Q: What does optB86b-vdW give for 3R-CaSi2 (space group R-3m, No. 166)?
A: The net spin moment is 0.00 μ_B/atom.

Task: estimate the r²SCAN+rVV10 result for PrBi2 (space group P2_1/c, No. 14) (remark: 4f moments left out).
Answer: net spin moment 0.00 μ_B/atom

Q: What does r2SCAN give for SrRhPdSb2 (space group P4/nmm)?
A: The net spin moment is 0.00 μ_B/atom.

Task: estimate the r2SCAN result for ScMn6P4 (space group P-6m2, No. 187).
Answer: net spin moment 0.00 μ_B/atom

Q: What does HSE06 give for RbVS2O8 (space group C2/m)?
A: The net spin moment is 0.17 μ_B/atom.

Task: estimate the r2SCAN result for LaMgAuP2 (space group P3m1, No. 156).
Answer: net spin moment 0.00 μ_B/atom

Task: estimate the PBEsol result for K2V2Br5Cl (space group Amm2, No. 38) (constrained to the Rb2V2Br5Cl lattice).
Answer: net spin moment 0.60 μ_B/atom

Task: estimate the r2SCAN result for 6H hexagonal perovskite BaOsO3 (remark: the magnetic order is undecided).
Answer: net spin moment 0.24 μ_B/atom

Q: What does LDA+U give for Ca2MnS3 (space group P-3m1, No. 164) (constrained to the Ca2MgS3 lattice)?
A: The net spin moment is 0.83 μ_B/atom.

Q: What does r2SCAN give for BaCuO2 (space group Cmcm, No. 63)?
A: The net spin moment is 0.00 μ_B/atom.

Task: estimate the r2SCAN result for tau-boride Ti2Co21B6.
Answer: net spin moment 0.88 μ_B/atom

Task: estimate the r2SCAN result for Mn2Co4GaSi (space group R-3m, No. 166).
Answer: net spin moment 1.14 μ_B/atom